Crystal	Symmetry	Case	Functional	Remark	Solution enthalpy at the solid solubility limit [eV]	Volume change of the host lattice [Å³ per solute atom]
Cu3Al	Pmmn	dilute Sc solute	r2SCAN	it replaces Al	0.77	7.0
D019 WCo3	P63/mmc	dilute Al solute	r2SCAN	it replaces Co	0.73	2.7